Computed values

zirconium titanium nitride Zr2TiN3 in Immm, orthorhombic
functional: SevenNet-l3i5 (machine-learned potential)
cell volume (Z = 2): 137.3 Å³

titanium nitride TiN
functional: GGA-PBEsol
unit cell volume: 74.63 Å³
number of atoms in the cell: 8

molybdenum tungsten telluride Mo3WTe8 in P-6m2, hexagonal
functional: rev-vdW-DF2
unit cell volume: 349.4 Å³
number of formula units Z: 1

TaV2Co3Sb3 in Imm2
functional: GGA-PBE
volume of the unit cell (18 atoms): 306.5 Å³

Hf2MoAg intermetallic in Fm-3m, cubic
functional: GGA-PBEsol
volume of the conventional unit cell: 290.5 Å³
number of formula units Z: 4
volume per atom: 18.15 Å³

silver telluride Ag3Te2 in P4mm, tetragonal
functional: HSEsol+SOC
unit-cell volume: 120.4 Å³
number of atoms in the cell: 5

PdPtFe6 intermetallic in P-6m2, hexagonal
functional: r²SCAN
unit cell volume (Z = 1): 105.3 Å³
volume per atom: 13.16 Å³

zinc telluride ZnTe
functional: OFR2
volume of the unit cell: 222.1 Å³
number of formula units Z: 4